Y3Au3Bi4 [I-43d], C on Bi's site | r²SCAN+rVV10 with HSE06 band edges | zero phonon line (electron capture at charge 0) 0.47 eV | relaxation energy (electron capture at charge 0) 0.31 eV
crystalline NbTa in contact with a-HfSiO4, interfacial oxygen 4.5 nm⁻² | r²SCAN (remark: a learned potential made the glass) | work function of the parted electrode 4.634 eV | unrelaxed work of separation 1.681 J/m²
V2Co2GaSb [I-42d], at 600 K | r²SCAN | lattice thermal conductivity within one 100 nm grain (a) 5.5 W/(m K) | lattice thermal conductivity within one 100 nm grain (b) 5.5 W/(m K) | lattice thermal conductivity within one 100 nm grain (c) 4.5 W/(m K)
CeBi2O4Cl [P4/mmm] | r²SCAN+U | energy of formation -2.3 eV per atom
Hf3Ni4Sb4 [I-42m] | r²SCAN | electrons per atom (filled shells, Sb 5p) 3.7 | band centre from the valence band top (filled shells, Sb 5p) -3.20 eV
Li14Mn2Se9 [P-3] | r²SCAN | electrons per atom (filled shells, Mn 3d) 5.4 | band centre from the valence band top (filled shells, Mn 3d) -2.36 eV | electrons per atom (filled shells, Se 4p) 5.3 | band centre from the valence band top (filled shells, Se 4p) -1.91 eV
MgBeSnPbAs4 [C2] | HSE | energy of formation -0.2 eV per atom
Mo2Ru4AgAl [R-3m], -3.6% uniaxial strain along [0001] | TM | density of states within about 0.2 eV of the Fermi level 0.311 states/eV per atom | energy relative to the unstrained cell 21.51 meV/atom | uniaxial stress, positive in tension -13.79 GPa
SrYAgTe2Se [Cmcm] | r²SCAN+rVV10 | bulk modulus 47 GPa
YCo3O6 [C2/m] | r²SCAN+U | elastic constant (C46) 29.6 GPa
Sb2Se3(100) on a cubic La2O3(110) substrate | r²SCAN+rVV10 | work of separation 0.61 J/m² | shortest distance across 1.99 Å | interface dipole 1.92 eV
C24H26Cl2CoN4O16 [P-1] | r²SCAN+rVV10 | effective density of valence states at 300 K 3e+20 per cm³ | distance to the next valence band of its spin 0.28 eV | distance to the valence top of the other spin 0.46 eV
Na2HgPdF8 [P2/m] | r²SCAN | hole mass (along b) 1.4 m_e | hole mass (along [101]) 2.5 m_e | hole mass (along [10−1]) 11 m_e
OsAsTe [P21/c] | r²SCAN | volume 20 Å³ per atom
Mg0.1875Zn0.8125O/Cd0.25Zn0.75O heterojunction, strained to Cd0.25Zn0.75O (0001) | HSE06+SOC (remark: this method failed a lab check: barrier for holes) | hole barrier from the first layer into the second -0.245 eV
V2Ni3 [I4/mmm], on the lattice of V2Pd3 | GGA-PBEsol | lowest optical phonon at the zone centre (negative if imaginary) 85.81 cm⁻¹